We ran DFT-HSE06 on AgMnSnSe4 [Imma] (remark: doubtful) and found that its cell volume (Z = 4) is 688.5 Å³. When CrVW2O8 [Cmmm] is calculated with r2SCAN+U, the unit cell volume (Z = 2) is 259.2 Å³.